According to hybrid DFT (HSE06), a neutral Pd vacancy in Ca2PdCuAl4 (Amm2) (32-atom simulation cell, with respect to the elemental phases) (remark: doubtful: it includes the strain energy of another functional's geometry) has an E_f of 3.03 eV. At the DFT (r2SCAN) level, Ga7AlP8 (F-43m) (T/K = 300) shows a lattice thermal conductivity of 63 W m⁻¹ K⁻¹, a kL (no isotope scattering) of 67 W m⁻¹ K⁻¹, a lattice thermal conductivity κL for 100 nm grains of 13 W m⁻¹ K⁻¹, a phononic thermal diffusivity of 36 mm²/s, a heat capacity at constant volume (Cv) of 1.76 MJ/(m³ K) and a Cv-weighted anharmonic phonon linewidth as % of frequency of 0.59. According to DFT (r2SCAN), Ca2PaP3 (C2/m) has a convex hull distance ΔE_hull of 0.0 meV per atom, a cohesive energy of 4.93 eV/atom, a crystal density of 4.62 g cm⁻³ and an E_form (SOC) of -1.495 eV/atom. According to DFT (r2SCAN), ScCo2AlC (Cmcm) has a small-sphere absorption in water over the 400–700 nm range of 16 μm²/μm³ and a small-sphere absorption in water over the 700–1350 nm range of 5.4 μm²/μm³.